Calculations on tungsten at the titanium position (next to 2 C and 1 N) in Ti4CN in Cmmm (1 in 16) with PET-OMAD-S (machine-learned potential) yield a substitution energy of 0.72 eV.
Calculations on arsenic at the sulfur position (next to 3 Sn) in ZrSn3S8 in R-3m (1 in 16) with PBE (remark: doubtful: it includes the strain energy of another functional's geometry) yield a substitution energy of 1.62 eV.
Calculations on Cl substituting for S in Pb3S2Se in I4/mmm (1 in 10) with PBE yield a substitution energy of -0.29 eV.
With PBE, we obtain for nitrogen at the oxygen position (3-fold site) in MgPbSn2O6 in R3 (1 in 18) a substitution energy of 4.29 eV.
Calculations on aluminum at the magnesium position (site 2 of 2) in Mg2Zn5O7 in R3m (1 in 6) with LDA (remark: doubtful: it includes the strain energy of another functional's geometry) yield a substitution energy of -0.03 eV.
Calculations on antimony at the tungsten position (next to 3 S and 3 Se) in W2SSe3 in P3m1 (1 in 8) with PBE+D3(BJ) yield a substitution energy of 4.53 eV.
Calculations on Br substituting for Te in Ca3CTe in Pm-3m (1 in 7) with MACE-MPA-0 (machine-learned potential) yield a substitution energy of 1.02 eV.
With r2SCAN, we obtain for arsenic at the sulfur position (next to 1 Cd and 3 Zn) in Cd4Zn2S3Se3 in P3m1 (1 in 9) (remark: doubtful) a substitution energy of 2.16 eV.
Calculations on Bi substituting for Ge (site 3 of 5) in SiGe in R3m (1 in 20) with r2SCAN (remark: doubtful: it includes the strain energy of another functional's geometry) yield a substitution energy of 1.85 eV.
Calculations on bismuth at the lead position in ScPb2TaO6 in Amm2 (1 in 6) with r2SCAN+SOC (remark: doubtful: it includes the strain energy of another functional's geometry) yield a substitution energy of 2.08 eV.
Calculations on iron at the molybdenum position in 2H-molybdenum ditelluride (1 in 8) with rVV10 yield a substitution energy of 1.42 eV.
Calculations on palladium at the gold position in B2 MgAu in Pm-3m (1 in 16) with MS2 (remark: doubtful: it includes the strain energy of another functional's geometry) yield a substitution energy of -0.28 eV.